Co7(HPO4)4(PO4)2 [P-1, #2] by r2SCAN+U -> cell volume 422.3 Å³, number of atoms in the cell 41, volume per atom 10.30 Å³
CoAuBi3 [P2_1/m, #11] by DFT-HSE06 -> cell volume (10 atoms) 244.6 Å³
ordered Bi2Te0.5Se2.5 [P-3m1, #164] by r2SCAN+rVV10 -> cell volume 305.4 Å³, number of atoms in the cell 10
LiAgSc2Se4 [I-4] by DFT-r2SCAN -> cell volume (16 atoms) 431.8 Å³
PuWN3 [Ama2, #40] by DFT-r2SCAN -> cell volume (20 atoms) 304.6 Å³
ZnTi6N4 [P-3m1, #164] by DFT-r2SCAN -> cell volume 126.9 Å³, number of formula units Z 1
CaHfIrZn [F-43m, #216] by PET-MAD-S 1.6 (machine-learned potential) -> cell volume (Z = 4) 300.8 Å³, volume per atom 18.80 Å³
RbPt5Ge2 [P4/mmm] by DFT-r2SCAN -> cell volume (Z = 1) 172.2 Å³
SmBe2ScS5 [Cm, #8] by r2SCAN+rVV10 -> cell volume (Z = 16) 2608 Å³, volume per atom 18.11 Å³
Hf2S [P6_3/mmc, #194] by optPBE-vdW -> cell volume (Z = 2) 117.9 Å³, volume per atom 19.66 Å³
FeCo3Ge [Cmcm, #63] by r2SCAN+rVV10 -> cell volume (Z = 4) 226.4 Å³
MoRe16OsAs42 [Cm, #8] by r2SCAN+rVV10 -> cell volume 2024 Å³, number of formula units Z 2, volume per atom 16.87 Å³
TiAu2 [I4/mmm, #139] by DFT-r2SCAN -> cell volume 101.4 Å³, number of formula units Z 2
KBe4As3 [P4/mmm] by PET-OMat-S (machine-learned potential) -> cell volume 141.1 Å³, number of formula units Z 1
In2GaAlAsP3 [Cm, #8] by DFT-r2SCAN -> cell volume 376.6 Å³, number of atoms in the cell 16
Mg3Hg2ZnTe6 [P3m1, #156] by DFT (LDA) -> cell volume (12 atoms) 391.5 Å³
CrTaS4 [Cmmm, #65] by MACE-MPA-0 (machine-learned potential) -> cell volume (12 atoms) 230.7 Å³
Ta2CN2 [P-4m2, #115] by DFT-r2SCAN -> cell volume 52.85 Å³, number of formula units Z 1
C15 TiCo2 by DFT-r2SCAN -> cell volume 299.0 Å³, number of formula units Z 8
rock-salt SnS [Fm-3m] by SevenNet-l3i5 (machine-learned potential) -> cell volume 199.7 Å³, number of atoms in the cell 8, volume per atom 24.96 Å³
Rb2LiInF6 [Fm-3m, #225] by DFT-r2SCAN -> cell volume (40 atoms) 589.2 Å³, volume per atom 14.73 Å³
Sr2RuPbO6 [I4/m] by DFT-r2SCAN -> cell volume 274.4 Å³, number of atoms in the cell 20
Li2InAl [F-43m, #216] by DFT-r2SCAN -> cell volume 283.2 Å³, number of formula units Z 4
CrAs2O7 [P1, #1] by r2SCANh -> cell volume (Z = 1) 117.9 Å³